Computed values

r2SCAN predicts that Zr4PdSn (P4/mcc) has a ħω_p (intraband, unscreened) of 2.82 eV, a minimum Drude plasma frequency over polarization directions of 2.19 eV, a first (lowest) plasmon energy of 15.18 eV, a −Re(ε)/Im(ε) at a wavelength of 633 nm of 0.14, a solar absorptivity of the opaque material of 42 % and a daylight transmittance of a 10 nm film of 27 %.
r2SCAN gives BaRuZnGa2 (P4/mmm) a ħω_p (intraband, unscreened) of 3.28 eV, a minimum Drude plasma frequency over polarization directions of 3.14 eV, a first (lowest) plasmon energy of 0.86 eV, an interband absorption onset energy of 0.88 eV, an optical transparency window width ΔE above the plasmon of 0.02 eV and a solar absorptivity of the opaque material of 61 %.
r2SCAN predicts that AcAuGa6 (P4/mmm) has a ħω_p (intraband, unscreened) of 4.73 eV, a minimum Drude plasma frequency over polarization directions of 3.40 eV, a first (lowest) plasmon energy of 13.29 eV, a solar absorptivity of the opaque material of 35 %, a daylight transmittance of a 10 nm film of 17 % and a width of the photon-energy range with hyperbolic dispersion of 0.00 eV.
r2SCAN gives La3Mg3Pt2Cu (P-62m) a ħω_p (intraband, unscreened) of 3.44 eV, a minimum Drude plasma frequency over polarization directions of 2.90 eV, a first (lowest) plasmon energy of 11.72 eV, a −Re(ε)/Im(ε) at a wavelength of 633 nm of 0.52, a solar absorptivity of the opaque material of 37 % and a daylight transmittance of a 10 nm film of 32 %.
r2SCAN+rVV10 gives AgTeSe2 (Pmn2_1) a ħω_p (intraband, unscreened) of 2.70 eV, a minimum Drude plasma frequency over polarization directions of 0.96 eV, a first (lowest) plasmon energy of 17.28 eV, a solar absorptivity of the opaque material of 60 %, a daylight transmittance of a 10 nm film of 46 % and a width of the photon-energy range with hyperbolic dispersion of 1.29 eV.
r2SCAN predicts that Sr5Ge5Si2 (C2/m) has a ħω_p (intraband, unscreened) of 2.93 eV, a minimum Drude plasma frequency over polarization directions of 1.58 eV, a first (lowest) plasmon energy of 12.87 eV, a solar absorptivity of the opaque material of 54 % and a width of the photon-energy range with hyperbolic dispersion of 0.11 eV.
r2SCAN predicts that Pd12Bi3Te (P4/mmm) has a ħω_p (intraband, unscreened) of 3.03 eV, a minimum Drude plasma frequency over polarization directions of 2.47 eV, a first (lowest) plasmon energy of 13.47 eV, a −Re(ε)/Im(ε) at a wavelength of 633 nm of 0.18, a solar absorptivity of the opaque material of 39 % and a daylight transmittance of a 10 nm film of 16 %.
r2SCAN predicts that BaPt4Ga4 (P42/nmc) has a ħω_p (intraband, unscreened) of 4.04 eV, a minimum Drude plasma frequency over polarization directions of 3.62 eV, a first (lowest) plasmon energy of 11.99 eV, a −Re(ε)/Im(ε) at a wavelength of 633 nm of 0.45, a solar absorptivity of the opaque material of 35 % and a daylight transmittance of a 10 nm film of 28 %.
r2SCAN predicts that MgRhZn6 (P6/mmm) has a ħω_p (intraband, unscreened) of 5.03 eV, a minimum Drude plasma frequency over polarization directions of 4.81 eV, a first (lowest) plasmon energy of 13.45 eV, a −Re(ε)/Im(ε) at a wavelength of 633 nm of 0.22, a solar absorptivity of the opaque material of 35 % and a daylight transmittance of a 10 nm film of 16 %.
r2SCAN gives Y4PS3 (I4/mmm) a ħω_p (intraband, unscreened) of 5.48 eV, a minimum Drude plasma frequency over polarization directions of 4.33 eV, a first (lowest) plasmon energy of 2.37 eV, an optical transparency window width ΔE above the plasmon of 0.27 eV, a −Re(ε)/Im(ε) at a wavelength of 633 nm of 3.0 and a solar absorptivity of the opaque material of 32 %.
r2SCAN predicts that La2NiN (Cmcm) has a ħω_p (intraband, unscreened) of 3.42 eV, a minimum Drude plasma frequency over polarization directions of 1.62 eV, a first (lowest) plasmon energy of 10.94 eV, a solar absorptivity of the opaque material of 49 %, a daylight transmittance of a 10 nm film of 32 % and a width of the photon-energy range with hyperbolic dispersion of 0.00 eV.
r2SCAN gives La2AuZn16 (R3m) a ħω_p (intraband, unscreened) of 3.56 eV, a minimum Drude plasma frequency over polarization directions of 3.47 eV, a first (lowest) plasmon energy of 12.27 eV, a −Re(ε)/Im(ε) at a wavelength of 633 nm of 0.18, a solar absorptivity of the opaque material of 33 % and a daylight transmittance of a 10 nm film of 14 %.